Computed values

Compound & Symmetry & System & Functional & Remark & Result \\
\hline
W4IrRhAl6 & P-3m1 & - & rSCAN & - & average DOS within approximately ±0.4 eV of the Fermi level 0.390 states/eV per atom \\
Tl3AsSe3 (thallium arsenic selenide) & R3m & - & HSE06 & - & frequency of the lowest Γ-point optical mode (negative values denote imaginary frequencies) 19.19 cm-1 \\
PdBa & Cmcm & - & r2SCAN & - & √⟨u_a²⟩ of Ba at 298 K 0.124 Å; b-axis RMS displacement of Ba at 298 K 0.125 Å; root-mean-square displacement of barium along the c axis at 298 K 0.127 Å; √⟨u_a²⟩ of Pd at 298 K 0.141 Å; b-axis RMS displacement of Pd at 298 K 0.153 Å; root-mean-square displacement of palladium along the c axis at 298 K 0.138 Å \\
Rb2AgYCl6 & P21/c & - & r2SCAN+rVV10 shifted to the HSE06 gap & - & long-wavelength refractive index 1.72; electronic dielectric constant 2.94; index of refraction n for 589 nm light 1.74; birefringence Δn at long wavelengths 0.006; 589 nm birefringence 0.006; Abbe's number 41 \\
RbK3Cd2Pb2 & Pm & - & r2SCAN & - & mean atoms-in-molecules (AIM) basin volume for Rb 33.8 Å^3; mean atoms-in-molecules (AIM) basin volume for K 27.2 Å^3; mean atoms-in-molecules (AIM) basin volume for Cd 41.7 Å^3; mean atoms-in-molecules (AIM) basin volume for Pb 60.2 Å^3 \\
Nb5S4 & I4/m & - & r2SCAN & - & shear modulus G 65 GPa; Young's modulus (Y) 168 GPa \\
BiSe2 (bismuth diselenide) & P1 & - & r2SCAN+rVV10 & - & theoretical smallest direct gap including spin–orbit coupling (SOC) 0.69 eV \\
Ti3O4 & P-1 & - & r2SCAN+U & - & cell volume per atom 11.1 A^3/atom \\
SrCa2I6 & P-6 & - & PBEsol & - & one-third of the trace of the high-frequency dielectric tensor 5.234; orientationally averaged refractive index in the long-wavelength limit 2.288; optical anisotropy Δn (ne − no) -0.033 \\
Ag2As3 & C2/m & - & r2SCAN & - & 4d orbital population per Ag atom (occupied states) 9.8; mean energy of the filled silver 4d states measured from the valence band edge -4.20 eV; 4s orbital population per As atom (occupied states) 1.7; mean energy of the filled arsenic 4s states measured from the valence band edge -11.05 eV; 4p orbital population per As atom (occupied states) 3.5; mean energy of the filled arsenic 4p states measured from the valence band edge -3.37 eV \\
Ir5V3 & Amm2 & - & r2SCAN & - & formation energy per atom -0.54 eV/atom \\
Bi2Ge2S5 & P-3m1 & Bi vacancy, in the growth that favours it most & r2SCAN+rVV10 with HSE06 band edges & further charges may be stable; By its imaginary polar vibration the perfect crystal would distort at 0 K, and these numbers are for the undistorted form & E_form (EF at midgap) -0.38 eV \\